Formula, Space group, System, Method, Remark, Result
Ni2GaSbO6, R3, for T = 300 K, r2SCAN+U, -, phonon frequency at which cumulative κ_lat reaches 50% of the total 76 cm⁻¹; phonon frequency at which cumulative κ_lat reaches 90% of the total 179 cm⁻¹
NbSe5, Cmcm, -, r2SCAN+D4, -, ΔH_f -0.5 eV atom⁻¹
YNi4Cd, F-43m, -, r2SCAN meta-GGA, -, volume-specific absorption cross-section σ_abs/V of a small sphere in H₂O (400–700 nm) 22 μm²/μm³; volume-specific absorption cross-section σ_abs/V of a small sphere in H₂O (700–1350 nm) 3.9 μm²/μm³
Na2Ag3OsO6, C2/m, -, r2SCAN meta-GGA, -, first-neighbor distance r(Os–O) 1.88 Å; first-neighbor distance r(Ag–O) 2.06 Å; first-neighbor distance r(Na–O) 2.30 Å
GaB4N2P3, R3m, -, MACE-MPA-0 (machine-learned potential), doubtful: it includes the strain energy of another functional's geometry, ΔH_f -0.2 eV atom⁻¹
Cr2Rh5Ir, Amm2, -, r2SCAN meta-GGA, -, orbital-resolved DOS at E_F for Cr 3d (eV⁻¹ per Cr atom) 1.07; orbital-resolved DOS at E_F for Rh 4d (eV⁻¹ per Rh atom) 0.87; orbital-resolved DOS at E_F for Ir 5d (eV⁻¹ per Ir atom) 0.76
CaInGa, C2/m, -, r2SCAN meta-GGA, -, NN Ga–Ga separation 2.60 Å; first-neighbor distance r(In–Ga) 2.77 Å; first-neighbor distance r(Ca–Ga) 3.22 Å
Li2Mn(SO4)2, P21/c, -, r2SCAN+U, -, average Bader volume per Li atom 3.1 Å3; average Bader volume per Mn atom 10.2 Å3; average Bader volume per S atom 3.4 Å3; average Bader volume per O atom 16.2 Å3